Ca₃MgS₄ (P4/mmm); G0W0@r2SCAN; calculated direct QP gap (G₀W₀+SOC): 4.42 eV; calculated ΔE_g (direct minus fundamental, SOC-corrected G0W0): 0.00 eV
CsIO₃ (R3m); G0W0@r2SCAN (with r2SCAN's spin-orbit coupling added); calculated direct QP gap (G₀W₀+SOC): 5.33 eV; calculated ΔE_g (direct minus fundamental, SOC-corrected G0W0): 0.00 eV
Bi2Pt2O7 (Fd-3m); G0W0@r2SCAN (with r2SCAN's spin-orbit coupling added); calculated direct QP gap (G₀W₀+SOC): 1.81 eV; calculated ΔE_g (direct minus fundamental, SOC-corrected G0W0): 0.13 eV